r²SCAN+rVV10 predicts that TiK2Te2Se (P-1, no. 2) has a Te 5p electron count per atom (filled states) of 4.8, a barycentre of the filled part of the Te 5p band referenced to the valence band edge E_v of -1.10 eV, a Se 4p electron count per atom (filled states) of 4.7 and a barycentre of the filled part of the Se 4p band referenced to the valence band edge E_v of -2.49 eV.